Simulation summary

r2SCAN+rVV10 predicts that PrRhAl4Si2 (praseodymium rhodium aluminum silicide) (space group #123) (remark: 4f moments left out) has a net moment of 0.00 μB/formula unit. HSE12s predicts that the Ti-Rh-Co-Ir compound Ti3RhCo4Ir4 (space group #10) (remark: doubtful: the cell isn't fully relaxed; another spin order may be lower) has a net moment of 8.43 μB/formula unit.